* Al2SnFe3 in P4/mmm, no. 123: vdW-DF-cx (remark: doubtful: the cell isn't fully relaxed; another spin order may be lower) magnetic moment per formula unit 1.15 μB
* InAuHo in P-62m, no. 189: DFT (r2SCAN) (remark: 4f moments left out) magnetic moment per formula unit 0.00 μB
* Lu2Fe3NiB4C2 in C222: DFT-LDA (remark: another spin order may be lower) magnetic moment per formula unit 3.59 μB
* AlBiSiS4 in Ccce, no. 68: DFT (r2SCAN) magnetic moment per formula unit 0.00 μB